zirconium niobium carbide (Zr₃NbC₄) [#65]
functional: r²SCAN
formation energy from the elements: -0.93 eV per atom

vanadium selenide (VSe₃) [#11]
functional: r2SCAN+rVV10
V 3d projected DOS at the Fermi level (states/eV per V atom): 0.47
Se 4p projected DOS at the Fermi level (states/eV per Se atom): 0.11

C8H14ClGaN6S2 [P-1]
functional: HSE
theoretical band gap E_g: 2.27 eV

C₄H₈N₂O₂Se [#2]
functional: r2SCAN+rVV10
volume: 9.5 Å³/atom

Ti₄RhCu intermetallic [#65], cell parameters taken from Hf₄RhCu
functional: GGA-PBEsol
R at 589 nm: 60.84 %
n(589 nm): 2.226
optical constant k at λ = 589 nm: 3.511
n(193 nm): 0.894
optical constant k at λ = 193 nm: 1.740

Ca2Y4O4TeF6 [I4/mmm]
functional: r²SCAN
K_0: 101 GPa

GeSbS [Pnna]
functional: r2SCAN+rVV10
elastic constant C44: 4.8 GPa
elastic constant C55: 6.2 GPa
elastic constant C66: 35.3 GPa

aluminum germanide (Al₄Ge₃) [#227]
functional: r²SCAN
formation energy from the elements: 0.12 eV per atom

Ba₂Sn intermetallic [#62], substitutional Y on the Ba site, multiplicity 4, Wyckoff letter c, fractional position 0.15, 0.25, 0.58
functional: HSE
remark: further charges may be stable
(+/0) donor level above the valence band: 0.36 eV
(+/0) donor level below the conduction band: 0.00 eV

Pt3Cu4 [R3m]
functional: OFR2
near-Fermi-level density of states (DOS, window half-width ≈ 0.2 eV): 0.503 states/eV per atom

bismuth ruthenium selenide (BiRuSe) [#14]
functional: r²SCAN
first-neighbor distance r(Ru–Se): 2.44 angstrom
first-neighbor distance r(Bi–Ru): 2.72 angstrom

strontium plutonium hafnium nitride (Sr₂PuHfN₄) [#10]
functional: r²SCAN
n(N 2p) per atom summed over filled states: 4.3
band center ε_2p − E_F of occupied N states: -2.78 eV